DFT results

[r²SCAN] Lu(BF4)F2 in P-42m: conventional cell volume = 110.0 Å³, number of formula units Z = 1, volume per atom = 13.75 Å³
[HSE] orthorhombic Sn3PtSr in Fmm2: conventional cell volume (20 atoms) = 523.0 Å³
[PET-OMat-S (machine-learned potential)] MnWIr6 in P-6m2 (remark: not the ground state): unit cell volume = 114.8 Å³, number of atoms in the cell = 8
[r2SCAN+rVV10] wurtzite BAs in P63mc: unit cell volume (4 atoms) = 54.36 Å³, volume per atom = 13.59 Å³
[MACE-MPA-0 (machine-learned potential)] orthorhombic ZrHfPbBaO6 in Pmmm: conventional cell volume = 149.0 Å³, number of atoms in the cell = 10
[MACE-MPA-0 (machine-learned potential)] orthorhombic HfTi2CN2 in Immm: volume of the conventional unit cell (12 atoms) = 125.8 Å³
[rev-vdW-DF2] trigonal InBN2 in P3m1: unit cell volume (Z = 1) = 51.99 Å³
[r²SCAN] hexagonal In4Co2Sc3 in P-6: unit cell volume = 172.3 Å³, number of atoms in the cell = 9
[WC] monoclinic GaAlSeSTe in Cc: conventional cell volume = 531.3 Å³, number of formula units Z = 4, volume per atom = 26.56 Å³
[r²SCAN] monoclinic V2Mn3O8 in C2/m: cell volume = 274.8 Å³, number of atoms in the cell = 26
[MS-B86bl] tetragonal AlZnIr2 in I4/mmm: cell volume (8 atoms) = 107.3 Å³, volume per atom = 13.41 Å³
[r2SCAN+D3(BJ)] CuPt-ordered GaInAs2 in R3m: cell volume V (hexagonal axes) = 303.1 Å³, number of formula units Z = 3